Simulation summary

Zn2CeLaAs2O2 [P4mm] | r²SCAN | slope of ln(magnetic moment) vs. ln(volume): 0.23 | bulk modulus B: 70.2 GPa
Mn4V3Si [R-3m] | r²SCAN | slope of ln(magnetic moment) vs. ln(volume): 1.38 | bulk modulus B: 115 GPa